{"formula": "Ti4VMn", "sg": "C2/m", "xc": "r2SCAN", "⟨μ_spin(V)⟩ within atomic spheres [μ_B]": 1.51, "⟨μ_spin(Mn)⟩ within atomic spheres [μ_B]": 3.34}
{"formula": "Zr5CoPb3", "sg": "P63/mcm", "xc": "r2SCAN", "⟨μ_spin(Co)⟩ within atomic spheres [μ_B]": 1.34}